Calculated properties

HSE06+D3 run on NO2 (P-1, No. 2), at 8 GPa finished: computed electronic band gap = 3.71 eV
hybrid DFT (HSE06) run on O4SnZn2 (P4_122, No. 91) finished: computed electronic band gap = 3.26 eV
hybrid DFT (HSE06) run on B2CaH8 (Pmna, No. 53) finished: computed electronic band gap = 1.57 eV
DFT (r2SCAN) run on BiNaS4Si (P4/nnc, No. 126) finished: computed electronic band gap = 1.25 eV